[r2SCAN+U] La4CoO8 in Cmmm, no. 65: formation energy per atom = -3.11 eV atom⁻¹